Calculated properties

According to r2SCAN, CsPbSb in Imm2 has a volume of the conventional unit cell (12 atoms) of 519.1 Å³.